At the GAM level, La4P3Se [No. 139] shows a conventional cell volume of 456.7 Å³ and a number of formula units Z of 2.
According to vdW-DF3-opt2, TiOF2 [No. 123] has a conventional cell volume (4 atoms) of 56.28 Å³ and a volume per atom of 14.07 Å³.
According to r2SCAN, Eu3Gd(PO4)4 [Cm] has a conventional cell volume (Z = 2) of 604.8 Å³ and a volume per atom of 12.60 Å³.
At the r2SCAN level, Cs2FeO3 [C2/c] shows a conventional cell volume (Z = 4) of 461.3 Å³ and a volume per atom of 19.22 Å³.
At the LDA level, ZrNbN2 [No. 141] shows a conventional cell volume (Z = 4) of 175.3 Å³ and a volume per atom of 10.95 Å³.
At the r2SCAN level, ordered MgTe0.25Se0.75 [No. 160] shows a conventional cell volume (hexagonal axes, 24 atoms) of 673.2 Å³.
At the HSE06 level, ZnCd2O3 [No. 9] shows a conventional cell volume of 352.4 Å³, a number of formula units Z of 4 and a volume per atom of 14.68 Å³.
According to r2SCAN, BaMgSn [P4/nmm] has a conventional cell volume of 199.6 Å³, a number of atoms in the cell of 6 and a volume per atom of 33.26 Å³.
At the r2SCAN level, NaFeO2 [No. 227] shows a conventional cell volume (Z = 8) of 586.9 Å³ and a volume per atom of 18.34 Å³.
According to LDA+U, HfSn2GeO8 [No. 35] has a conventional cell volume of 275.4 Å³, a number of atoms in the cell of 24 and a volume per atom of 11.47 Å³.
At the PET-OMAD-S (machine-learned potential) level, YBS3 [No. 12] shows a conventional cell volume (Z = 4) of 350.6 Å³ and a volume per atom of 17.53 Å³.
According to PBE, GeHf3O8 [Pmmm] has a conventional cell volume (12 atoms) of 144.6 Å³.